Simulation summary

r2SCAN gives Hf₃SnO₈ [P4̄3m] an enthalpy of formation of -3.25 eV atom⁻¹.
r2SCAN gives CdHg₃S₂Te₂ [R3m] an enthalpy of formation of -0.24 eV atom⁻¹.